| compound | space group | functional | remark | result |
|---|---|---|---|---|
| In3AlB2N6 | P31m | PET-OMat-S (machine-learned potential) | - | unit-cell volume 137.5 Å³; number of formula units Z 1; volume per atom 11.46 Å³ |
| rhombohedral Ga4Al3NP6 | R3m | PBEsol | - | unit-cell volume (hexagonal axes, 42 atoms) 789.6 Å³; volume per atom 18.80 Å³ |
| Sn2Si3C3 | Pm | r2SCAN | - | unit-cell volume (8 atoms) 121.3 Å³; volume per atom 15.16 Å³ |
| monoclinic Ba2Hf3S8 | C2/m | r2SCAN+rVV10 | - | unit-cell volume (26 atoms) 699.1 Å³ |
| orthorhombic SrLa2NiTe5 | Pnma | r2SCAN | - | unit-cell volume (36 atoms) 1169 Å³ |
| rhombohedral BaMgSeTe | R3m | revPBE+D3(BJ) | - | unit-cell volume (hexagonal axes) 359.4 Å³; number of atoms in the cell 12; volume per atom 29.95 Å³ |
| monoclinic Ra3AlN3 | P21/c | revTPSS | - | unit-cell volume (Z = 4) 594.4 Å³ |
| alpha-PbO2-type germania | - | rigid-ion Morse (force field) | - | unit-cell volume (12 atoms) 112.2 Å³; volume per atom 9.349 Å³ |
| tetragonal MgSnSi2Sb4 | I-4 | PBEsol | - | unit-cell volume 466.9 Å³; number of atoms in the cell 16 |
| monoclinic Fe5Co3NiPd | Cm | PBEsol | - | unit-cell volume 229.3 Å³; number of formula units Z 2; volume per atom 11.47 Å³ |
| BaSrTi2O6 | Pm | rigid-ion Morse (force field) | doubtful | unit-cell volume (10 atoms) 124.5 Å³ |
| tetragonal LaCePt8In2 | P-4m2 | PBEsol | - | unit-cell volume 219.5 Å³; number of atoms in the cell 12; volume per atom 18.29 Å³ |
| rhombohedral InGa2AlO6 | R3 | PBEsol | - | unit-cell volume (hexagonal axes) 309.2 Å³; number of formula units Z 3; volume per atom 10.31 Å³ |
| orthorhombic Pt3Ni2Al | Cmmm | r2SCAN | doubtful | unit-cell volume (Z = 4) 323.1 Å³ |
| rhombohedral NbCo3Si4 | R3 | PBEsol | - | unit-cell volume (hexagonal axes) 290.7 Å³; number of formula units Z 3; volume per atom 12.11 Å³ |
| rhombohedral GaBP2 | R3m | PBE+D4 | - | unit-cell volume (hexagonal axes) 187.3 Å³; number of atoms in the cell 12 |
| tetragonal CdAuI3 | I4122 | PBE | - | unit-cell volume (40 atoms) 5625 Å³; volume per atom 140.6 Å³ |
| tetragonal LuLi2GaS4 | I-4 | PET-MAD-S 1.6 (machine-learned potential) | - | unit-cell volume (Z = 2) 354.4 Å³; volume per atom 22.15 Å³ |
| paraelectric antimony sulfoiodide | - | revPBE+D3 | - | unit-cell volume (12 atoms) 333.1 Å³ |
| tetragonal CaCo4Zn8 | I4/mmm | r2SCAN | - | unit-cell volume 366.9 Å³; number of formula units Z 2 |
| trigonal In3PAsSb | P3m1 | PBE | - | unit-cell volume (6 atoms) 182.8 Å³ |
| α-ThC2 | C2/c | PET-OMat (a learned potential that was trained on PBE), at its own relaxed structure and not DFT's | - | unit-cell volume (12 atoms) 187.8 Å³ |
| cubic In4SnTe4 | Pa-3 | PBEsol | - | unit-cell volume (Z = 8) 2396 Å³ |
| monoclinic LiSnH | P21/m | PBEsol | - | unit-cell volume 96.99 Å³; number of atoms in the cell 6 |